Computed values

At the r2SCAN with HSE06 band edges level, interstitial S in ScInS2 in R-3m (remark: further charges may be stable) shows a no-phonon line energy for hole trapping by the defect in charge state -1 of 0.62 eV, a relaxation energy E_rel (hole capture, initial charge -1) of 0.74 eV, a mean phonon energy E_ph for capture of a hole by the -1 charge state of 23 meV, a lower bound on the Huang–Rhys factor S for hole capture in charge state -1 of 33.0 and a classical barrier for nonradiative hole capture in charge state -1 of 0.01 eV.
At the r2SCAN meta-GGA level, intermetallic Ba₂AgAu₂ in #12 shows a ħω_p of 2.81 eV, a square root of the mean-square Fermi velocity of 4.12 ×10⁵ m/s, a ρλ of 30.2 ×10⁻¹⁶ Ω m², an ω_p,min of 2.39 eV, a maximum plasma frequency of 3.23 eV and a ρ_0λ along the best axis of 25.4 ×10⁻¹⁶ Ω m².
At the r2SCAN meta-GGA level, intermetallic ErRhSn (101̄0) in #189 (top layer half a layer of ErRhSn, then Sn) shows a displacement of surface rhodium atoms away from the middle of the slab of -0.26 Å, a displacement of surface erbium atoms away from the middle of the slab of -0.38 Å and a displacement of surface tin atoms away from the middle of the slab of 0.07 Å.
At the r2SCAN+rVV10 level, Al/Cu site exchange in copper aluminum ditelluride (CuAlTe₂) in #122 (charge: 0) shows a close anti-site pair energy of 0.98 eV.
According to r2SCAN meta-GGA, lithium zinc oxide (Li₆ZnO₄) in #137 (for T = 300 K) has a phononic part of the thermal conductivity of 5.8 W/m·K, an isotope-pure lattice thermal conductivity (LTC) of 6.0 W/m·K, a κ_L at 100 nm grain size of 4.3 W/m·K, a phonon thermal diffusivity of 1.7 mm²/s, a ρc_v of 3.38 MJ/(m³ K) and a C_v-weighted anharmonic phonon linewidth as % of frequency of 2.7.
At the DFT (PBEsol) level, intermetallic MnFeCo₄Ga₂ in #123 shows a cell volume per atom of 11.2 A^3/atom.
According to r2SCAN+rVV10, C₈H₁₈F₆O₆P₂S₂ in #166 has a computed band-gap energy of 5.59 eV.
According to HSE06 hybrid DFT, magnesium iron oxide (Mg₂FeO₄) in #65 (collinear up-up-down state) has a maximum spin magnetic moment on a single atom of 2.047 μ_B.